Calculated properties

crystal	space group	system	method	remark	result
LaAgO2	P63/mmc, hexagonal	-	r2SCAN	-	mean on-site interatomic force constant (IFC) for Ag 140 N/m; mean on-site interatomic force constant (IFC) for La 180 N/m; mean on-site interatomic force constant (IFC) for O 144 N/m
Ti2CrPt	P4/mmm, tetragonal	-	r2SCAN	-	real dielectric function ε1(633 nm) 2.0; imaginary relative permittivity (2nk) at 633 nm 23
LiCuCO3	P21/c, monoclinic	antisite Cu on the Li sublattice (CuLi)	r2SCAN with HSE06 band edges	-	no. of unpaired e⁻ (charge +1) 1; no. of unpaired e⁻ (charge 0) 0.00; no. of unpaired e⁻ (charge -2) 0.00
LaOSe	Cmce, orthorhombic	-	r2SCAN	-	modulus of rigidity 41.5 GPa; modulus of elasticity in tension 107 GPa; transverse contraction ratio 0.30; ρ 6.16 g cm⁻³; K 86.8 GPa; universal elastic anisotropy (AU) 0.50
Y4ZnGa3	Imm2, orthorhombic	-	r2SCAN	-	intraband plasma frequency 2.75 eV; rms band velocity at the Fermi level 3.44 ×10⁵ m/s; figure of merit ρ0λ 23.8 ×10⁻¹⁶ Ω m²; smallest intraband plasma frequency 1.46 eV; ħω_p (max) 3.87 eV; resistivity–mean free path product along the best axis 12.7 ×10⁻¹⁶ Ω m²
C4H12CuN10O8	P21/c, monoclinic	-	r2SCAN+rVV10	-	DOS effective mass md* of the conduction band 8.3 m0; effective density of states for electrons at T = 300 K 6e+20 per cm³; splitting between the lowest CB and the next like-spin CB 0.00 eV; energy offset to the CBM of the other spin channel 0.01 eV; mh* 15 m0; density of states effective mass of holes 9.0 m0
Ba6CoSc2Ta3O18(10-10) surface	P-6m2, hexagonal	no spin	r2SCAN+rVV10	may be polar	E_surf 1.78 J/m^2
NbVRh	Imma, orthorhombic	-	r2SCAN	-	real dielectric function ε1(633 nm) 0.95; imaginary relative permittivity (2nk) at 633 nm 35
V12Al3C8	P63/mcm, hexagonal	dilute O substitutional on C (O_C)	r2SCAN	-	ΔH_sol at saturation 1.52 eV; misfit volume ΔV -0.1 Å³ per solute atom
thallium indium sulfide-III	P63/mmc, hexagonal	hole transport	HSE06 with spin–orbit coupling	-	Seebeck coefficient S at T = 300 K and doping concentration 1e+18 cm⁻³ 476 μV K⁻¹; Seebeck coefficient S at T = 300 K and doping concentration 1e+19 cm⁻³ 279 μV K⁻¹; Seebeck coefficient S at T = 300 K and doping concentration 1e+20 cm⁻³ 100 μV K⁻¹
Cu(111) bonded to fluorite-type CdF2(110)	-	-	r2SCAN+rVV10	this method failed a lab check: a work of adhesion's change between two substrates	interfacial cleavage energy 1.07 J/m^2; adhesion work (no more than twice the surface energy of the metal) 1.07 J/m^2; equilibrium contact angle 115 °
damiaoite (PtIn2)	-	-2.4% biaxial strain in the (111) plane	r2SCAN	-	lowest ω_opt(Γ) (< 0 if imaginary) 134.6 cm^-1